Calculated properties

When Ag₆Cu [R3̄, #148] is calculated with EAM (force field), the unit cell volume (hexagonal axes, 21 atoms) is 346.1 Å³. When LiBa₂Mg₃ [P6₃/mmc, #194] is calculated with DFT (r2SCAN), the unit cell volume is 409.0 Å³ and the number of atoms in the cell is 12. When RbCd₂PuCl₈ [P1̄, #2] is calculated with r2SCAN+rVV10, the unit cell volume is 349.0 Å³ and the number of formula units Z is 1. We ran DFT (r2SCAN) on Cu₆Mg₄TaAsO₁₂ [C2/m, #12] and found that its unit cell volume (48 atoms) is 545.3 Å³.